Simulation summary

compound, symmetry, case, theory, remark, result
BaCuAg, Amm2, -, r2SCAN, -, cell volume per atom 27 Å^3/atom
Al2RhFe, P4/mmm, "double counting: fixed, bands: r2scan, kelvin: 600", "r2SCAN+DMFT at 600 K with a fixed double counting, paramagnetic", -, band gap of the paramagnetic state from DMFT 0.0 eV
LaY3Ni8, R3m, -, r2SCAN, "metallic, and in good metals electrons carry most of the heat", Pugh's ductility index (B/G) 2.67; longitudinal sound velocity v_L 4.84 km/s; shear wave velocity 2.42 km/s; Debye-averaged speed of sound 2.71 km/s; characteristic Debye temperature Θ 325 K; minimum lattice thermal conductivity κ_min 0.87 W/m-K
La2AgInS5, Cmc21, -, r2SCAN, -, stiffness coefficient c11 135 GPa; stiffness coefficient c12 47.6 GPa; stiffness coefficient c13 51.4 GPa; stiffness coefficient c22 89.5 GPa; stiffness coefficient c23 42.4 GPa; stiffness coefficient c33 98.3 GPa
Zn3Mg2S2Te3, R3m, -, HSE06, -, a 4.213 Å; c-axis length 52.04 Å; crystallographic density D_x 4.307 g/cm³; mean distance to the closest neighbouring atom 2.502 Å; smallest first-neighbour distance of sulfur 2.345 Å; d_max from S to its first coordination shell 2.521 Å
Y4TeSe2S, P2/m, -, r2SCAN, -, interband part of Im ε(ω) at a photon energy of 0.5 eV 79; interband part of Im ε(ω) at a photon energy of 0.75 eV 26; interband part of Im ε(ω) at a photon energy of 1 eV 11; interband part of Im ε(ω) at a photon energy of 1.25 eV 10; interband part of Im ε(ω) at a photon energy of 1.5 eV 18; interband part of Im ε(ω) at a photon energy of 2 eV 7.7
cesium tetrathioarsenate, Pnma, point defect S_As, r2SCAN+rVV10 with HSE06 band edges, -, (0/+) level relative to the valence band maximum 2.09 eV; (0/+) level's depth below the conduction band minimum 1.39 eV; (-/0) level relative to the valence band maximum 2.33 eV; (-/0) level's depth below the conduction band minimum 1.14 eV
Hf3CrLi4S8, R-3m, -, r2SCAN, -, electronic density of states N(E_F) with SO coupling 0.36 per eV per atom; cohesive energy including spin-orbit coupling 4.80 eV/atom
C30H40S8, P-1, -, r2SCAN+rVV10, -, m_h at 17° to the (100) plane normal 1.7 mₑ; hole effective mass at 6 degrees from the crystallographic c direction 8.9 mₑ; hole effective mass m_h* at 2° from the b* axis 46 mₑ
As substituting for Si at the WSi2(110)/Si(111) interface, -, areal density 1.95 × 10¹⁴ cm⁻², HSE06, the contact is strongly strained; an idealized interface; the same calculation in r2SCAN failed its lab check, energy of segregation from the silicon interior to the interface -0.63 eV; impurity segregation energy (interface minus bulk WSi2) -1.43 eV; ΔE for impurity transfer (bulk Si → bulk WSi2) 0.80 eV
SnMgLi2Se4, I-4, -, r2SCAN, -, ΔH_f -1.1 eV/atom
In2Ag2Te3S, C2, -, phonons at Γ and the response to a field (r2SCAN+rVV10), -, "relative permittivity ε_r (static, AMSET input) 11.9; effective energy of the polar optical phonons 20 meV"